Within HSE06, delafossite LaCuO2 (temperature: 300) is found to have a BTE-calculated κ_latt in the direction of easiest heat flow at 300 K (DFT-HSE06) of 25.02 W m-1 K-1, an isotopically pure mean κL at 300 K (HSE06, BTE) of 18.05 W m-1 K-1, a Γ_4ph/Γ_total of heat-carrying modes (300 K, BTE, HSE06) of 12.1 %, a phonon mean-free-path at a normalised accumulated thermal conductivity of 0.5 at 300 K (Peierls–Boltzmann equation, HSE06) of 183.4 nm, a lattice thermal conductivity κa at 300 K (Boltzmann transport, HSE06 hybrid functional) of 14.45 W m-1 K-1 and a κL along b at 300 K (BTE, HSE06) of 14.45 W m-1 K-1.
CsTlCu2O2 [Pmmn, orthorhombic] (temperature: 300) was studied in HSE06, where its BTE-calculated κ_latt in the direction of easiest heat flow at 300 K (DFT-HSE06) equals 0.60 W m-1 K-1, its isotopically pure mean κL at 300 K (HSE06, BTE) equals 0.50 W m-1 K-1, its Γ_4ph/Γ_total of heat-carrying modes (300 K, BTE, HSE06) equals 22.2 %, its phonon mean-free-path at a normalised accumulated thermal conductivity of 0.5 at 300 K (Peierls–Boltzmann equation, HSE06) equals 6.4 nm, its lattice thermal conductivity κa at 300 K (Boltzmann transport, HSE06 hybrid functional) equals 0.60 W m-1 K-1 and its κL along b at 300 K (BTE, HSE06) equals 0.59 W m-1 K-1.
Within HSE06, SrZn2P2 [P-3m1, trigonal] (temperature: 300) is found to have a BTE-calculated κ_latt in the direction of easiest heat flow at 300 K (DFT-HSE06) of 8.50 W m-1 K-1, an isotopically pure mean κL at 300 K (HSE06, BTE) of 8.11 W m-1 K-1, a Γ_4ph/Γ_total of heat-carrying modes (300 K, BTE, HSE06) of 9.7 %, a phonon mean-free-path at a normalised accumulated thermal conductivity of 0.5 at 300 K (Peierls–Boltzmann equation, HSE06) of 50.1 nm, a lattice thermal conductivity κa at 300 K (Boltzmann transport, HSE06 hybrid functional) of 8.50 W m-1 K-1 and a κL along b at 300 K (BTE, HSE06) of 8.50 W m-1 K-1.